DFT results

Compound & Space group & Theory & Remark & Result \\
\hline
GaPd$_2$Sc$_2$ & Immm, orthorhombic & DFT-PBEsol & - & unit cell volume (10 atoms) 177.2 Å³ \\
fluorine (F) & P6$_3$/m, hexagonal & r2SCAN+D3(BJ) & doubtful: two programs disagree under rVV10 & conventional cell volume (12 atoms) 194.0 Å³; volume per atom 16.17 Å³ \\
AlSI & P2$_1$/m, monoclinic & PBEsol+D3 & doubtful: it relaxed to a cell whose proportions differ from the given one's by over 8% & unit-cell volume (Z = 2) 165.6 Å³ \\
In$_4$Ag$_2$Ni & R-3m, rhombohedral & hybrid DFT (HSE06) & - & unit cell volume (hexagonal axes, 21 atoms) 461.8 Å³; volume per atom 21.99 Å³ \\
UCr6P4 & Pmmn & DFT (r2SCAN) & - & volume of the unit cell (22 atoms) 309.8 Å³ \\
Ba4PtIr2O12 & C2/m & DFT (r2SCAN) & - & conventional cell volume (38 atoms) 526.7 Å³ \\
Al$_2$CuSbTe$_2$ & I-4m2, tetragonal & DFT (r2SCAN) & - & unit cell volume (12 atoms) 337.2 Å³ \\
FeBi$_2$NaO$_6$ & R3, rhombohedral & r2SCAN+U & - & unit cell volume (hexagonal axes, 30 atoms) 404.7 Å³; volume per atom 13.49 Å³ \\
C$_3$Ge$_3$Si$_2$ & Pmm2, orthorhombic & DFT-PBEsol & - & unit-cell volume 111.3 Å³; number of formula units Z 1 \\
PdNi & R-3m & EAM (force field) & - & unit cell volume (hexagonal axes, 6 atoms) 79.22 Å³ \\
MoSb$_3$C$_8$N$_8$H$_{20}$F$_{24}$ & P1, triclinic & r2SCAN+rVV10 & - & unit cell volume (64 atoms) 673.9 Å³ \\
Na$_6$SiSe & P-6m2, hexagonal & DFT (LDA) & - & volume of the conventional unit cell 200.5 Å³; number of atoms in the cell 8; volume per atom 25.06 Å³ \\
RbTeS3 & P-1 & r2SCAN+rVV10 & - & unit cell volume (10 atoms) 292.0 Å³ \\
YAu2Al2 & I4/mmm & r2SCAN+SOC & - & unit cell volume (Z = 2) 195.0 Å³ \\
2H-WSSe & P6$_3$mc, hexagonal & PBE+D3(BJ) & - & conventional cell volume 111.2 Å³; number of atoms in the cell 6 \\
MnNb$_2$ & I4/mmm, tetragonal & AM05 & - & volume of the conventional unit cell 90.68 Å³; number of formula units Z 2 \\